{"compound": "Pd15PtBi4", "space_group": "P4/mmm", "method": "r2SCAN meta-GGA", "4d-projected electron count per Pd site in the occupied bands": 9.3, "band center ε_4d − E_F of occupied Pd states [eV]": -2.76, "5d-projected electron count per Pt site in the occupied bands": 9.1, "band center ε_5d − E_F of occupied Pt states [eV]": -2.36, "6s-projected electron count per Bi site in the occupied bands": 1.7, "band center ε_6s − E_F of occupied Bi states [eV]": -11.46}
{"compound": "single-layer α-In2Se3 (tetrahedral In down) in contact with Hf(10-10)", "method": "r²SCAN+rVV10", "remark": "the sheet didn't stay whole", "energy per unit area to separate the interface into unrelaxed slabs [J/m^2]": 5.73, "interface distance d [Å]": 1.32, "WF of the contact [eV]": 3.97, "VL shift on addition of the two-dimensional layer [eV]": 1.44}